When Mn3 O6 W1 (space group No. 148) (element: Mn) is calculated with PBEsol+U+V (U and V by linear response), the highest PBEsol+U+V on-site magnetic moment is 4.16 μ_B.